Simulation summary

| Formula | Method | Remark | Conduction offset (film less substrate) [eV] |
|---|---|---|---|
| P63mc ZnO(0001)A on Fd-3m Si(111), fit 2 | r2SCAN+rVV10 with HSE06 band edges | this method missed its lab check | 0.36 |